tetragonal RhCo$_{2}$Ni (I4/mmm)
functional: vdW-DF2
net moment: 4.81 μB/formula unit

rhombohedral CuZnAuS$_{2}$ (R3m)
functional: r2SCAN
net moment: 0.00 μB/formula unit

cubic Cu$_{2}$O (Fd$\bar{3}$m)
functional: r2SCAN
net moment: 0.00 μB/formula unit

trigonal AgMn$_{2}$I$_{6}$ (P$\bar{3}$1m)
functional: r2SCAN+U+rVV10
net moment: 9.0 μB/formula unit